1. SrNiRuP2 (I-4m2): r²SCAN μ0M 0.070 T, degree of spin polarisation at the Fermi energy 32 %
2. orthorhombic MnBi3O6 (Cmc21): r2SCAN+U μ0M 0.31 T
3. orthorhombic MoYO3 (Pnma): r2SCAN+U μ0M 0.00 T, energetic preference for ferromagnetism over the lowest-lying alternative ordering -59 meV per magnetic atom
4. VPd8Cu2 (C2/m): r²SCAN μ0M 0.072 T, degree of spin polarisation at the Fermi energy 50 %